First-principles data

compound  space group  system  method  remark  result  lab value
amorphous BSiON (27.1 at.% B, 13.3 at.% Si, 44.1 at.% O and 15.5 at.% N)  -  -  r2SCAN+rVV10  a learned potential made the glass  Cahill-Pohl minimum thermal conductivity at 300 K 1.2 W/(m K); Cahill-Pohl lower limit to the thermal conductivity at high T 1.4 W/(m K); longitudinal wave velocity 6.15 km/s; transverse sound velocity v$_t$ 3.55 km/s  -
chalcopyrite CdSiSb$_2$  -  $\mathrm{Si_{i}}$, in the growth that favours it most  r2SCAN+rVV10 with HSE06 band edges  -  formation energy E$_f$ of the defect with charge +3 for a Fermi level at the top of the valence band 3.17 eV; formation energy E$_f$ of the defect with charge +2 for a Fermi level at the top of the valence band 2.33 eV; formation energy E$_f$ of the defect with charge +1 for a Fermi level at the top of the valence band 2.69 eV; formation energy E$_f$ of the defect with charge 0 for a Fermi level at the top of the valence band 2.77 eV; formation energy E$_f$ of the defect with charge -1 for a Fermi level at the top of the valence band 3.51 eV; formation energy E$_f$ of the defect with charge -2 for a Fermi level at the top of the valence band 4.25 eV  -
CaAuIn  P6$_3$/mmc, no. 194  -  r²SCAN  -  plasma frequency 5.43 eV; rms electron group velocity at E$_F$ 8.06 ×10⁵ m/s; interconnect figure of merit ρλ 14.6 ×10⁻¹⁶ Ω m²; minimum plasma energy ħω_p 4.98 eV; largest principal value of ω$_p$ 6.25 eV; ρ × λ (best axis) 12.6 ×10⁻¹⁶ Ω m²  -
C$_{24}$H$_{26}$N$_2$O$_2$Si$_2$  P$\bar{1}$, no. 2  -  r2SCAN+rVV10  -  O-site V$_{zz}$ 14.1 ×10²¹ V/m²; O-site field-gradient asymmetry parameter 0.33; magnitude of the O quadrupole coupling constant 8.72 MHz; highest-frequency O NQR line 2.56 MHz  -
CrCoNi$_6$  Amm2, no. 38  -  r²SCAN  -  elastic stiffness C11 263 GPa; elastic stiffness C12 150 GPa; elastic stiffness C13 166 GPa; elastic stiffness C22 290 GPa; elastic stiffness C23 160 GPa; elastic stiffness C33 281 GPa  -
Zr$_4$Fe$_4$Si$_7$  I4/mmm, no. 139  -  r²SCAN  -  ε$_2$ at 3 eV excluding the intraband (Drude) term 15; ε$_2$ at 5 eV excluding the intraband (Drude) term 12  -
ZnRh$_2$O$_4$ (zinc rhodate)  Fd$\bar{3}$m, no. 227  -  HSE06  -  computed direct band gap 2.905 eV  band gap = 2.2 eV (spinel, approximate value)
Cd8Zn3OsTe12  P1  -  r²SCAN  -  bulk modulus 44 GPa  -
Ti$_6$VTe$_2$  P$\bar{6}$2m, no. 189  -  r²SCAN  -  plasma frequency 1.64 eV; rms electron group velocity at E$_F$ 1.83 ×10⁵ m/s; interconnect figure of merit ρλ 37.1 ×10⁻¹⁶ Ω m²; minimum plasma energy ħω_p 1.31 eV; largest principal value of ω$_p$ 2.14 eV; ρ × λ (best axis) 21.5 ×10⁻¹⁶ Ω m²  -
YFeF6  Fm-3m  (001) surface, 8.2 Å film  HISS  -  surface ionization potential (IP) 11.05 eV  -
Ti$_2$SnN  R$\bar{3}$m, no. 166  -  PET-OMAD-S (machine-learned potential)  without LO-TO splitting  top zone-centre optical mode 574 cm-1  -
UTeO$_5$ (uranyl tellurite)  Pbcm, no. 57  -  HSE06  -  computed 1L band gap 4.32 eV  -
LaRh$_6$GeAs$_3$  P$\bar{6}$m2, no. 187  -  r²SCAN  -  bulk modulus 189 GPa  -
Mn6C2N  I41/amd  -  r2SCAN+rVV10  -  magnetic moment 0.00 μB per atom  -
MgNbRhZn  F$\bar{4}$3m, no. 216  -  r²SCAN  -  4d orbital population per Nb atom (occupied states) 4.8; centre of gravity of the occupied Nb 4d states with respect to the Fermi energy -2.09 eV; 4d orbital population per Rh atom (occupied states) 8.4; centre of gravity of the occupied Rh 4d states with respect to the Fermi energy -2.80 eV; 3d orbital population per Zn atom (occupied states) 9.9; centre of gravity of the occupied Zn 3d states with respect to the Fermi energy -7.37 eV  -
PtSnSe$_4$  C2/m, no. 12  CB electrons  HSE06 with spin–orbit coupling  -  max. power factor/τ (Seebeck magnitude ≥ 100 μV/K, T = 300 K) 21 ×10¹⁰ W/(m K² s)  -
BaRu$_2$O$_6$  Pbam, no. 55  -  HSE06  -  high-frequency relative permittivity 9.88; refr. index 3.14; birefringence Δn 0.828; reflectance in the transparent region below the gap 0.267; electronic polarizability α$_e$ 20.7 Å³ per formula unit  -
Re$_3$SnS$_6$Se$_2$  P3m1, no. 156  -  rVV10  -  bulk modulus 51 GPa  -
Ti$_2$WNi  Fm$\bar{3}$m, no. 225  -  EAM (force field)  -  lowest zone-centre optic mode frequency (negative when imaginary) 174.4 cm-1  -
RbSbSeS  P$\bar{1}$, no. 2  -  r2SCAN+rVV10  -  energy separation between the two highest valence bands 0.23 eV  -
SrIn$_2$As$_2$O$_7$  R32, no. 155  -  r²SCAN  -  density of states effective mass for electrons 1.1 mₑ; effective density of states at the conduction band edge at 300 K 2.9e+19 cm^-3; energy separation between the two lowest conduction bands 0.95 eV; m$_h$ 4.1 mₑ; hole density-of-states effective mass 10 mₑ; 300 K effective density of valence-band states N$_V$ 8e+20 cm^-3  -
YPS  Pnma  (101) surface, ending in Y over Y and S, from the bulk band edges  HSE06  -  surface electron affinity 3.38 eV  -
(11$\bar{2}$0) V$_2$GaC MAX phase surface  -  4.4 Å film  LDA  -  near-Fermi-level density of states (DOS, window half-width ≈ 0.2 eV) 0.488 states/eV per atom  -
R-3m YOF(0001) on I41/a CaZnF4(112)  -  -  r2SCAN+rVV10  -  ideal work of separation 1.24 J m-2; shortest distance across the interface 1.99 Å; dipole-induced potential shift at the interface -0.0781 eV  -